DFT (r2SCAN) gives Al$_{3}$Pt (space group P6$_{3}$/mmc, No. 194) a unit cell volume (Z = 2) of 125.8 Å³.

MACE-MPA-0 (machine-learned potential) gives WTaAs$_{2}$ (space group Imm2, No. 44) a unit cell volume (16 atoms) of 264.9 Å³.

PBE+D3(BJ) gives L10 AgAu (space group P4/mmm, No. 123) a unit cell volume of 33.89 Å³ and a number of formula units Z of 1.

DFT (r2SCAN) gives ScHfCN (space group P4/nmm) a unit cell volume (Z = 2) of 95.92 Å³ and a volume per atom of 11.99 Å³.

r2SCAN+U+rVV10 predicts that InMnNaCl$_{4}$ (space group P2$_{1}$/m, No. 11) has a unit cell volume of 375.3 Å³ and a number of atoms in the cell of 14.

DFT (r2SCAN) predicts that Bi$_{2}$O$_{5}$SCl$_{2}$ (space group C2/c, No. 15) has a unit cell volume (Z = 4) of 701.2 Å³.

DFT (PBEsol) gives PbSn$_{2}$Pd$_{6}$Ca$_{3}$ (space group C2/m, No. 12) a unit cell volume (24 atoms) of 492.6 Å³.

MACE-MPA-0 (machine-learned potential) gives Hg4Zn2S3Se3 (space group P3m1) a unit cell volume of 318.0 Å³ and a number of formula units Z of 1.